| crystal | symmetry | case | method | remark | result |
|---|---|---|---|---|---|
| Mo2IrCo | P4/mmm, tetragonal | (110) surface plane, thickness t = 5.7 Å | HISS | - | density of electronic states g(E) within roughly 0.2 eV on either side of the Fermi level 0.767 states/eV per atom |
| ScNiMg | P-62m | - | HSE06 hybrid DFT | - | density of electronic states g(E) within roughly 0.2 eV on either side of the Fermi level 0.633 states/eV per atom |
| Rh4Ni | I4/m, tetragonal | at 5 GPa | HSE06 hybrid DFT | - | density of electronic states g(E) within roughly 0.2 eV on either side of the Fermi level 0.982 states/eV per atom |
| Mg2EuAs2 | P-3m1 | -0.5% biaxial strain in the (0001) plane | DFT-LDA | - | density of electronic states g(E) within roughly 0.2 eV on either side of the Fermi level 0.939 states/eV per atom; DOS spin polarization near EF 97.81 %; maximum local spin moment 6.739 μB |
| MnNi6Cu | P4/mmm, tetragonal | - | vdW-DF-cx | - | density of electronic states g(E) within roughly 0.2 eV on either side of the Fermi level 1.262 states/eV per atom; DOS spin polarization near EF -27.66 %; maximum local spin moment 3.106 μB |
| LaRh2Si2N | I4/mmm, tetragonal | +4.5% equibiaxial strain in (100) | rev-vdW-DF2 | - | density of electronic states g(E) within roughly 0.2 eV on either side of the Fermi level 0.455 states/eV per atom |
| Y2Mn3CoSi4 | P-4m2 | - | DFT (PBEsol) | - | density of electronic states g(E) within roughly 0.2 eV on either side of the Fermi level 0.700 states/eV per atom; DOS spin polarization near EF -42.77 %; isotropic shear modulus μ (Hill approximation) 75.13 GPa; modulus of elasticity (Hill average) 192.7 GPa; C11 217.4 GPa; C12 117.1 GPa |
| AgGa2Ge | P4/mmm, tetragonal | at the lattice parameters of MgGa2Ge | r2SCAN meta-GGA | doubtful: it relaxed to a cell whose proportions differ from the given one's by over 8% | density of electronic states g(E) within roughly 0.2 eV on either side of the Fermi level 0.320 states/eV per atom; mean carrier speed at the Fermi energy 11.54 10⁵ m/s; intraband plasma frequency ωp (isotropic average) 9.251 eV; basal-plane Drude plasma energy ħω_p 9.230 eV; free-carrier plasma energy in the c direction 9.293 eV; orientationally averaged ρλ figure of merit 7.796 10⁻¹⁶ Ω m² |
| Cu3In2Sb | P4/mmm | - | WC | - | density of electronic states g(E) within roughly 0.2 eV on either side of the Fermi level 0.361 states/eV per atom |
| RhLi7 | Fm-3m | - | SG4 | - | density of electronic states g(E) within roughly 0.2 eV on either side of the Fermi level 0.402 states/eV per atom; isotropic shear modulus μ (Hill approximation) 10.94 GPa; modulus of elasticity (Hill average) 29.02 GPa; C11 33.41 GPa; C12 24.97 GPa; C44 20.27 GPa |
| CaCu2Sn2 | C2/m, monoclinic | - | r2SCAN meta-GGA | - | density of electronic states g(E) within roughly 0.2 eV on either side of the Fermi level 0.352 states/eV per atom |
| NbMoSe4 | Cmm2 | - | GFN1-xTB (tight binding) | doubtful: it relaxed to a cell whose proportions differ from the given one's by over 8% | density of electronic states g(E) within roughly 0.2 eV on either side of the Fermi level 0.771 states/eV per atom |